Computed values

compound; symmetry; system; functional; remark; result
In2Ga2As3Sb; #156; (0001) biaxial strain, ε = +0.5%; rev-vdW-DF2; -; volume 28 Å3/atom
Ba2CaWO6; I4/m; Ca on Ba's site; HSE06 hybrid DFT; -; "transition level ε(0/2+) measured from the VBM 0.84 eV; transition level ε(0/2+) measured down from the CBM 3.49 eV"
TiSeS; #74; 1:1 superlattice; PET-OMat-S (machine-learned potential); -; volume 21 Å3/atom
CuMgAlS3; #20; -; HSE06 hybrid DFT; -; theoretical energy gap 2.7 eV
Fe2Co3Ir4; #12; -; r2SCAN meta-GGA; -; "3d orbital population per Fe atom (occupied states) 6.6; DOS-weighted average of E − E_F over occupied Fe 3d states -3.34 eV; 3d orbital population per Co atom (occupied states) 7.7; DOS-weighted average of E − E_F over occupied Co 3d states -2.55 eV; 5d orbital population per Ir atom (occupied states) 8.0; DOS-weighted average of E − E_F over occupied Ir 5d states -3.69 eV"
BaLaAgSe3; #63; -; r2SCAN+rVV10 and r2SCAN; -; "electron polaron coupling constant α 2.00; binding energy of the electron polaron 43 meV; e⁻ polaron eff. mass 1.1 mₑ; hole Fröhlich parameter α_h 1.86; polaron binding energy E_p (holes) 40 meV; polaron-renormalized hole effective mass 0.94 mₑ"
CuMg14AlO16; #123; -; r2SCAN with spin–orbit coupling; The undoped crystal's own electrons and holes change the coefficient by 10 μV/K or more up to 10¹⁹ per cm³ at 900 K, and the second set's often at heavier doping and lower temperature too. Those values, of which some even have their sign reversed, hang on the gap, and on giving electrons and holes the same relaxation time. r2SCAN usually makes a gap too narrow. HSE06 gives these bands a gap of 2.36 eV; "carrier concentration n = p in the undoped material at 600 K 1e+16 per cm³; carrier concentration n = p in the undoped material at 900 K 3.6e+17 per cm³"
Li4GeRuO6; #5; -; r2SCAN meta-GGA; -; asymptotic Curie temperature 29 K